Calculated properties

| Crystal | Symmetry | Case | Method | Remark | Result |
|---|---|---|---|---|---|
| weberite-type La₃NbO₇ | Pnma | hole carriers | HSE06 with spin–orbit coupling | - | Seebeck coefficient at 600 K (doping 1e+18 per cm³) 717 μV/K; Seebeck coefficient at 600 K (doping 1e+19 per cm³) 518 μV/K; Seebeck coefficient at 600 K (doping 1e+20 per cm³) 321 μV/K; Seebeck coefficient at 600 K (doping 1e+21 per cm³) 132 μV/K |
| Al₅N₂As₂Sb | R3m | - | r²SCAN+SOC | doubtful: it includes the strain energy of another functional's geometry | formation energy -0.4 eV/atom |
| In₂SbAs | P4/mmm | m/n superlattice, m = 3, n = 3 | hybrid DFT (HSE06) | - | density of states within about 0.4 eV of the Fermi level 0.436 states/eV per atom |
| Hf₄C₂SbP | P-6m2 | - | DFT (r2SCAN) | - | plasma frequency 3.47 eV; rms Fermi velocity 3.93 ×10⁵ m/s; resistivity times mean free path 17.8 ×10⁻¹⁶ Ω m²; lowest plasma frequency 1.19 eV; highest plasma frequency 4.17 eV; resistivity times mean free path along best axis 12.6 ×10⁻¹⁶ Ω m² |